r2SCAN gives Eu6O12Re (R-3) a ρλ along the worst axis of 337 ×10⁻¹⁶ Ω m² and a degree of transport spin polarisation of 100 %.

r2SCAN predicts that Cu4MnNi3 (C2/m) has a ρλ along the worst axis of 16.9 ×10⁻¹⁶ Ω m².

r2SCAN gives Ag2EuIn4Na (Amm2) a ρλ along the worst axis of 31.5 ×10⁻¹⁶ Ω m² and a degree of transport spin polarisation of -11 %.

r2SCAN+rVV10 predicts that NbTaTe4 (P1) has a ρλ along the worst axis of 95.1 ×10⁻¹⁶ Ω m².

r2SCAN predicts that V2RhPt5 (Amm2) has a ρλ along the worst axis of 14.2 ×10⁻¹⁶ Ω m² and a degree of transport spin polarisation of 49 %.

r2SCAN gives Ti3MoAs4 (P-3m1) a ρλ along the worst axis of 56.5 ×10⁻¹⁶ Ω m².

r2SCAN gives BaCuRhZn (R3m) a ρλ along the worst axis of 33.9 ×10⁻¹⁶ Ω m².

r2SCAN gives Nb2PdSe5 (C2/m) a ρλ along the worst axis of 111 ×10⁻¹⁶ Ω m².

r2SCAN predicts that Ca2In5Zn3 (Ibam) has a ρλ along the worst axis of 32.9 ×10⁻¹⁶ Ω m².

r2SCAN gives Ga2MoNi9 (P4/mmm) a ρλ along the worst axis of 47.2 ×10⁻¹⁶ Ω m².

r2SCAN gives Ag4BaSn6 (P-6m2) a ρλ along the worst axis of 20.8 ×10⁻¹⁶ Ω m².

r2SCAN predicts that YPd2Zn4 (P42/mnm) has a ρλ along the worst axis of 16.3 ×10⁻¹⁶ Ω m².